At the DFT-r2SCAN level, VZnC (C2/m) shows a unit cell volume of 853.3 Å³ and a number of atoms in the cell of 78.
According to HSE06+D3(BJ), NiTe2 (nickel ditelluride) (R-3m, #166) has a unit cell volume (hexagonal axes) of 213.9 Å³ and a number of atoms in the cell of 9.
At the DFT-r2SCAN level, SnAg (P4mm, #99) shows a unit cell volume of 131.9 Å³ and a number of atoms in the cell of 6.
According to r2SCAN+rVV10, Bi4Cd2Mg3Ca (C2/m, #12) has a unit-cell volume (20 atoms) of 577.8 Å³ and a volume per atom of 28.89 Å³.
At the DFT-r2SCAN level, LaGeNO2 (Pmma, #51) shows a cell volume V (10 atoms) of 114.8 Å³.
According to PBE+D3(BJ), Pb5Cd3O8 (Imm2, #44) has a unit-cell volume of 609.7 Å³, a number of atoms in the cell of 32 and a volume per atom of 19.05 Å³.
According to rVV10, WHfS2Te2 (P-6m2, #187) has a volume of the conventional unit cell (Z = 1) of 146.0 Å³.
At the DFT-r2SCAN level, Al2Ti2Sc (P4/mbm, #127) shows a unit cell volume (10 atoms) of 182.9 Å³ and a volume per atom of 18.29 Å³.
At the DFT-r2SCAN level, L12 Cu3Pd shows a cell volume (Z = 1) of 49.76 Å³ and a volume per atom of 12.44 Å³.
According to DFT-r2SCAN, VZrSi (P4/nmm, #129) has a unit-cell volume of 97.86 Å³ and a number of atoms in the cell of 6.
At the DFT-r2SCAN level, Al4Fe3 (I4/mmm, #139) shows a unit cell volume (14 atoms) of 178.1 Å³ and a volume per atom of 12.72 Å³.
At the rigid-ion Morse (force field) level, GeO2 (germania) (P63/mmc, #194) shows a conventional cell volume (Z = 4) of 249.6 Å³.
At the PET-MAD-S 1.6 (machine-learned potential) level, HgLiCsTe2 (I-4m2, #119) shows a conventional cell volume (Z = 2) of 342.3 Å³.
At the vdW-DF-cx level, GaAsP2S6 (R3, #146) shows a unit cell volume (hexagonal axes) of 660.1 Å³ and a number of formula units Z of 3.
According to DFT-PBEsol, Na2KH3 (Immm, #71) has a volume of the conventional unit cell of 203.6 Å³ and a number of atoms in the cell of 12.
At the DFT-r2SCAN level, LaCa2Sr8 (C2/m, #12) shows a cell volume (22 atoms) of 1154 Å³ and a volume per atom of 52.47 Å³.
At the DFT-r2SCAN level, PdK3Cs4P2 (Cmcm, #63) shows a cell volume V of 2677 Å³, a number of formula units Z of 4 and a volume per atom of 66.93 Å³.
According to MACE-MPA-0 (machine-learned potential), Ba2MgAl2As4 (C2/m) has a volume of the unit cell (Z = 2) of 471.6 Å³.
At the rev-vdW-DF2 level, BaAlGe (P-6m2) shows a conventional cell volume (Z = 1) of 85.88 Å³.
At the DFT-PBE level, Mn6SrB4 (P-3m1, #164) shows a unit cell volume (Z = 1) of 145.9 Å³ and a volume per atom of 13.26 Å³.
At the DFT-PBE level, NiCoB2 (Amm2, #38) shows a unit cell volume (Z = 2) of 63.50 Å³.
According to SCAN0, Li2AcInSe3S (Cm) has a cell volume (Z = 2) of 385.6 Å³.
According to r2SCAN-L, Pd3K2Ge (R-3m, #166) has a unit cell volume (hexagonal axes) of 363.1 Å³ and a number of atoms in the cell of 18.
According to PET-OMAD-S (machine-learned potential), Ga5Sb4Bi (I-4m2, #119) has a volume of the unit cell (Z = 2) of 582.1 Å³.